Simulation summary

Task: estimate the PET-OMAD-S (machine-learned potential) result for YSc4InN6 in P3m1.
Answer: ΔEf -1.65 eV atom⁻¹

Q: What does r²SCAN+rVV10 shifted to the HSE06 gap give for Li2Pb2US6 in C2/m?
A: The calculated blueshift of the absorption onset from the bandgap is 0.52 eV, the photon energy hν at the 10 per micron onset of direct absorption is 2.75 eV, the direct absorption coefficient at 589 nm is 0.20 per μm and the ideal PCE at 0.5 μm absorber thickness (direct transitions only) is 12.5 %.

Q: What does r²SCAN+rVV10 give for Y4SnGeTe2 in I-4m2?
A: The average Bader volume of Y is 17.0 Å3, the average Bader volume of Sn is 41.8 Å3, the average Bader volume of Ge is 38.1 Å3 and the average Bader volume of Te is 40.2 Å3.

Task: estimate the DFT-PBEsol result for Ti3Co7 in C2/m.
Answer: ΔEf -0.30 eV atom⁻¹